{"compound": "LiCu", "space_group": "R-3m", "method": "PBE", "unit cell volume (hexagonal axes, Z = 3) [Å³]": 77.27, "volume per atom [Å³]": 12.88}
{"compound": "Co2AuSn", "space_group": "P4/mmm", "method": "PET-OMat-S (machine-learned potential)", "unit cell volume [Å³]": 58.75, "number of atoms in the cell": 4, "volume per atom [Å³]": 14.69}
{"compound": "Li8Sb2S7", "space_group": "P2", "method": "r2SCAN", "unit cell volume [Å³]": 363.5, "number of formula units Z": 1}
{"compound": "WMo2N6", "space_group": "R-3m", "method": "r2SCAN", "unit cell volume (hexagonal axes) [Å³]": 256.2, "number of formula units Z": 3}
{"compound": "NbNi2Pd3", "space_group": "Cmmm", "method": "r2SCAN", "unit cell volume (Z = 2) [Å³]": 166.1, "volume per atom [Å³]": 13.84}
{"compound": "LiAgSe", "space_group": "Cmme", "method": "r2SCAN", "unit cell volume [Å³]": 259.2, "number of formula units Z": 4, "volume per atom [Å³]": 21.60}
{"compound": "CsMgZn3Bi3", "space_group": "Pmm2", "method": "r2SCAN", "unit cell volume [Å³]": 245.9, "number of atoms in the cell": 8}
{"compound": "Au2Cd3", "space_group": "P-3m1", "method": "r2SCAN+rVV10", "unit cell volume [Å³]": 104.0, "number of formula units Z": 1}
{"compound": "In4AlGaAs6", "space_group": "Cm", "method": "PET-OMAD-S (machine-learned potential)", "unit cell volume (24 atoms) [Å³]": 631.6, "volume per atom [Å³]": 26.31}
{"compound": "Li2YAlS4", "space_group": "I-42m", "method": "r2SCAN", "unit cell volume (Z = 2) [Å³]": 299.0}
{"compound": "La4NP2Bi", "space_group": "Cmcm", "method": "PBEsol", "unit cell volume (32 atoms) [Å³]": 894.3}
{"compound": "PdCo", "space_group": "P-3m1", "method": "PBE", "remark": "not the ground state", "unit cell volume [Å³]": 53.32, "number of formula units Z": 2, "volume per atom [Å³]": 13.33}
{"compound": "SrTi3O6", "space_group": "P4/mmm", "method": "PBEsol", "unit cell volume [Å³]": 113.3, "number of formula units Z": 1}
{"compound": "HfWSi4", "space_group": "Amm2", "method": "PBEsol", "unit cell volume [Å³]": 178.5, "number of atoms in the cell": 12}
{"compound": "SrTiN2", "space_group": "P4/nmm", "method": "PBEsol", "unit cell volume [Å³]": 113.9, "number of formula units Z": 2}
{"compound": "AuCuIn2O4", "space_group": "P-6m2", "method": "LDA+U", "unit cell volume [Å³]": 109.6, "number of atoms in the cell": 8, "volume per atom [Å³]": 13.69}
{"compound": "MgInSe2I", "space_group": "P2/m", "method": "PBE+D3(BJ)", "unit cell volume (Z = 1) [Å³]": 144.6, "volume per atom [Å³]": 28.92}
{"compound": "L12 TiPd3", "method": "LDA", "unit cell volume (4 atoms) [Å³]": 56.32}
{"compound": "Sr2TiNbO6", "space_group": "P4/mmm", "method": "PBEsol", "unit cell volume (10 atoms) [Å³]": 124.3}
{"compound": "Rb2HfCl4Br2", "space_group": "I4/m", "method": "TM", "unit cell volume [Å³]": 528.4, "number of atoms in the cell": 18}
{"compound": "zinc-blende BeS", "space_group": "F-43m", "method": "PBEsol", "unit cell volume [Å³]": 113.5, "number of formula units Z": 4, "volume per atom [Å³]": 14.18}
{"compound": "Ca9Hg11O20", "space_group": "P-1", "method": "r2SCAN0", "unit cell volume (Z = 1) [Å³]": 866.0, "volume per atom [Å³]": 21.65}
{"compound": "Mn2SnGe", "space_group": "P2_1", "method": "r2SCAN", "unit cell volume [Å³]": 135.2, "number of atoms in the cell": 8}
{"compound": "Ca2AuTaO6", "space_group": "P2_1/m", "method": "r2SCAN", "unit cell volume [Å³]": 261.8, "number of atoms in the cell": 20}
{"compound": "TiTaMoAl", "space_group": "F-43m", "method": "PBE", "unit cell volume (Z = 4) [Å³]": 263.5}
{"compound": "GdZrF7", "space_group": "P21", "method": "PBE+U", "unit cell volume [Å³]": 298.6, "number of atoms in the cell": 18}
{"compound": "ZrCo3Ge2Si2", "space_group": "Pm", "method": "SG4", "unit cell volume (Z = 1) [Å³]": 107.3, "volume per atom [Å³]": 13.41}
{"compound": "MgHfAg4", "space_group": "Cmmm", "method": "r2SCAN", "unit cell volume (12 atoms) [Å³]": 215.5, "volume per atom [Å³]": 17.96}
{"compound": "Ba2BiTaO6", "space_group": "Pmm2", "method": "MACE-MPA-0 (machine-learned potential)", "unit cell volume [Å³]": 184.9, "number of formula units Z": 1, "volume per atom [Å³]": 18.49}
{"compound": "ScHf2Sn2", "space_group": "P4/mbm", "method": "r2SCAN", "unit cell volume [Å³]": 225.5, "number of atoms in the cell": 10, "volume per atom [Å³]": 22.55}
{"compound": "Bi", "space_group": "Im-3m", "method": "r2SCAN+rVV10", "unit cell volume [Å³]": 61.12, "number of atoms in the cell": 2}
{"compound": "Pr2Ni3Ge2Si3", "space_group": "Ibam", "method": "PBE", "unit cell volume (40 atoms) [Å³]": 665.2, "volume per atom [Å³]": 16.63}